Computed values

MgTa2N4 (space group Cmcm)
functional: HSE06 with spin–orbit coupling
thermoelectric power of the undoped crystal at 900 K: -82 uV/K

Ag2CdSnTe2Se2 (space group #42)
functional: r2SCAN with spin–orbit coupling
remark: The undoped crystal's own electrons and holes change the coefficient by 10 μV/K or more up to 10¹⁹ per cm³ at 300 K, up to 10²⁰ at 600 K and up to 10²⁰ at 900 K, and the second set's often at heavier doping and lower temperature too. Those values, of which some even have their sign reversed, hang on the gap, and on giving electrons and holes the same relaxation time. r2SCAN usually makes a gap too narrow. HSE06 gives these bands a gap of 0.35 eV
Seebeck tensor component Scc at room temperature without doping: -89 uV/K
Seebeck tensor component Scc at 600 K without doping: -96 uV/K
Seebeck tensor component Scc at 900 K without doping: -107 uV/K

CaSc2Se4 (space group #10)
functional: HSE06 with spin–orbit coupling
thermoelectric power of the undoped crystal at 900 K: -120 uV/K

half-Heusler YNiBi (space group F-43m)
functional: r2SCAN with spin–orbit coupling
remark: The undoped crystal's own electrons and holes change the coefficient by 10 μV/K or more up to 10¹⁸ per cm³ at 300 K, up to 10¹⁹ at 600 K and up to 10²⁰ at 900 K, and the second set's often at heavier doping and lower temperature too. Those values, of which some even have their sign reversed, hang on the gap, and on giving electrons and holes the same relaxation time. HSE06 gives these bands a gap of 0.17 eV
thermoelectric power of the undoped crystal at room temperature: 85 uV/K
thermoelectric power of the undoped crystal at 600 K: 13 uV/K
thermoelectric power of the undoped crystal at 900 K: -12 uV/K

K2AgBi (space group #63)
functional: r2SCAN with spin–orbit coupling
remark: The undoped crystal's own electrons and holes change the coefficient by 10 μV/K or more up to 10¹⁸ per cm³ at 900 K, and the second set's often at heavier doping and lower temperature too. Those values hang on the gap, and on giving electrons and holes the same relaxation time. r2SCAN usually makes a gap too narrow. HSE06 gives these bands a gap of 1.12 eV
thermopower S (undoped, a direction, 600 K): -734 uV/K
thermopower S (undoped, a direction, 900 K): -524 uV/K
Seebeck coefficient along b at zero doping and T = 600 K: -299 uV/K
Seebeck coefficient along b at zero doping and T = 900 K: -207 uV/K
Seebeck tensor component Scc at 600 K without doping: -664 uV/K
Seebeck tensor component Scc at 900 K without doping: -492 uV/K

inverse spinel Zn2SnO4 (space group Imma)
functional: r2SCAN with spin–orbit coupling
thermopower S (undoped, a direction, 900 K): -434 uV/K
Seebeck coefficient along b at zero doping and T = 900 K: -878 uV/K
Seebeck tensor component Scc at 900 K without doping: -887 uV/K

orthorhombic tungsten diphosphide
functional: HSE06 with spin–orbit coupling
thermoelectric power of the undoped crystal at room temperature: 3 uV/K
thermoelectric power of the undoped crystal at 600 K: 3 uV/K
thermoelectric power of the undoped crystal at 900 K: 1 uV/K

InSbTe3 (space group #160)
functional: HSE06 with spin–orbit coupling
thermoelectric power of the undoped crystal at room temperature: -89 uV/K
thermoelectric power of the undoped crystal at 600 K: -94 uV/K
thermoelectric power of the undoped crystal at 900 K: -84 uV/K